Simulation summary

| Compound | Symmetry | Functional | Remark | Result |
|---|---|---|---|---|
| MnCoNi$_{2}$ | Pmmm | PET-OMat-S (machine-learned potential) | not the ground state | cell volume (Z = 1) 45.48 Å³ |
| CdV$_{2}$O$_{6}$ | C2/m | HSE | - | volume of the unit cell 259.7 Å³; number of atoms in the cell 18; volume per atom 14.43 Å³ |
| Zn$_{4}$Si | I$\bar{4}$2m | r²SCAN+D3(BJ) | - | unit cell volume 164.5 Å³; number of atoms in the cell 10 |
| GaB$_{2}$N$_{2}$P | I$\bar{4}$m2 | GGA-PBEsol | - | cell volume (Z = 2) 114.6 Å³ |
| brownmillerite Ca$_{2}$Fe$_{2}$O$_{5}$ | - | PBE+U | - | cell volume 460.4 Å³; number of formula units Z 4 |
| ThCr2Si2-type LaCo$_{2}$P$_{2}$ | I4/mmm | GGA-PBEsol | - | volume of the conventional unit cell (10 atoms) 153.8 Å³; volume per atom 15.38 Å³ |
| Ca2Au2Ga3Al | Cm | SevenNet-0 (machine-learned potential) | - | volume of the conventional unit cell 326.1 Å³; number of formula units Z 2; volume per atom 20.38 Å³ |
| α-Sn | Fd$\bar{3}$m | mBEEF | - | cell volume V 281.8 Å³; number of atoms in the cell 8; volume per atom 35.23 Å³ |